Computed values

[r2SCAN+U+rVV10] MnSnF4 (space group Fdd2): unit cell volume = 672.0 Å³, number of atoms in the cell = 48
[MACE-MPA-0+D3(BJ) (machine-learned potential)] 51R-carborundum: unit cell volume (hexagonal axes, 102 atoms) = 1056 Å³, volume per atom = 10.35 Å³
[r2SCAN] trigonal V2Tl3RbO7 (space group P3m1, no. 156): unit cell volume (13 atoms) = 240.5 Å³
[HSE06] AuPdSn (space group Imm2) (remark: doubtful: it relaxed to a cell whose proportions differ from the given one's by over 8%): unit cell volume = 117.1 Å³, number of atoms in the cell = 6
[PET-OMat-S (machine-learned potential)] orthorhombic Ni6CrW (space group Pmm2, no. 25): unit cell volume = 91.42 Å³, number of formula units Z = 1, volume per atom = 11.43 Å³
[MACE-MPA-0 (machine-learned potential)] monoclinic Pd4CuSe (space group C2/m, no. 12): unit cell volume (12 atoms) = 183.8 Å³
[PET-OMat-S (machine-learned potential)] rhombohedral SbCoF6 (space group R-3, no. 148): unit cell volume (hexagonal axes) = 382.5 Å³, number of formula units Z = 3, volume per atom = 15.94 Å³
[SevenNet-l3i5 (machine-learned potential)] orthorhombic Hf2SnSiO8 (space group Immm, no. 71): unit cell volume = 275.1 Å³, number of atoms in the cell = 24